Computed values

cubic NiK2XeO6 (#225) | r²SCAN+U | unit cell volume (Z = 4): 493.2 Å³
cubic In4Cu4La3 (#217) | PBEsol | volume of the conventional unit cell (Z = 2): 490.9 Å³
rhombohedral Pt3Ge4 (#166) | r2SCAN | unit-cell volume (hexagonal axes, 21 atoms): 370.6 Å³
tetragonal SnHg2GeAs4 (#82) | PET-OMat-S (machine-learned potential) | unit-cell volume: 451.2 Å³ | number of formula units Z: 2 | volume per atom: 28.20 Å³